Calculated properties

Compound; Space group; Functional; Remark; Result
Sc₇B₈O₃; P3̄m1, No. 164; DFT-r2SCAN; -; "conventional cell volume 186.3 Å³; number of formula units Z 1; volume per atom 10.35 Å³"
Co₃O₄; Fd3̄m, No. 227; MACE-MPA-0 (machine-learned potential); not the ground state; "unit-cell volume (56 atoms) 568.4 Å³; volume per atom 10.15 Å³"
MgHfZn₃; Cmcm, No. 63; DFT-r2SCAN; -; unit-cell volume (20 atoms) 338.8 Å³
EuPdCdIn; F4̄3m, No. 216; DFT-PBEsol; -; unit cell volume (Z = 4) 346.2 Å³
LuB₃O₆; Cc, No. 9; DFT-r2SCAN; -; "unit cell volume 430.4 Å³; number of formula units Z 4; volume per atom 10.76 Å³"
NaUO₄; R3̄m, No. 166; DFT-r2SCAN; -; unit cell volume (hexagonal axes, Z = 3) 240.0 Å³
LaTaCuSi; Pmma, No. 51; DFT-r2SCAN; -; "unit cell volume 1643 Å³; number of atoms in the cell 80"
RbSiH; P21/m; r2SCAN+rVV10; -; "volume of the conventional unit cell (Z = 2) 141.7 Å³; volume per atom 23.62 Å³"
C₆H₄BrNO; P2₁, No. 4; r2SCAN+D3(BJ)-ATM; -; "unit cell volume 313.2 Å³; number of atoms in the cell 26; volume per atom 12.05 Å³"
TaVN₂; P6̄m2, No. 187; DFT-r2SCAN; -; unit cell volume (Z = 1) 38.88 Å³
PtSnO₄; I4₁md, No. 109; DFT-r2SCAN; -; "cell volume 275.8 Å³; number of formula units Z 4"
LuZr₃N₄; Pm3̄m, No. 221; MACE-MPA-0 (machine-learned potential); -; unit cell volume (8 atoms) 98.34 Å³
Sn₅Cu₃O₈; P4mm, No. 99; rev-vdW-DF2; -; volume of the unit cell (16 atoms) 264.3 Å³
Cs3Ga2S4; C2/c; r2SCAN+rVV10; -; "conventional cell volume 1159 Å³; number of formula units Z 4; volume per atom 32.19 Å³"
VWO₅; I4mm, No. 107; PET-OMat-S (machine-learned potential); -; unit-cell volume (Z = 2) 245.3 Å³
Sc₄GeSe₃; P2/c, No. 13; DFT-r2SCAN; -; conventional cell volume (Z = 2) 331.5 Å³
Ta₃Cr; Fm3̄m, No. 225; PET-OMat-S (machine-learned potential); -; "unit cell volume 266.0 Å³; number of atoms in the cell 16; volume per atom 16.63 Å³"
stannite Cu₂ZnGeSe₄; I4̄2m, No. 121; HISS+SOC; -; conventional cell volume (16 atoms) 348.5 Å³
monoclinic Ga2S3; Cc; DFT (LDA); -; "unit cell volume (20 atoms) 408.8 Å³; volume per atom 20.44 Å³"
zinc-blende GaSb; F-43m; DFT-PBE; -; "cell volume (8 atoms) 240.1 Å³; volume per atom 30.01 Å³"
galena (PbS); -; DFT (LDA); -; unit cell volume (8 atoms) 196.0 Å³
Tb2RhSn2; C2/m; DFT-PBE; -; "unit-cell volume (20 atoms) 489.8 Å³; volume per atom 24.49 Å³"
Y₂Ti₄Al₃N₃; C2/c, No. 15; DFT-r2SCAN; -; "cell volume V 712.3 Å³; number of atoms in the cell 48"
Mg₁₇Co₃O₂₀; I4/m, No. 87; DFT-HSE06; -; "conventional cell volume 1491 Å³; number of atoms in the cell 160; volume per atom 9.320 Å³"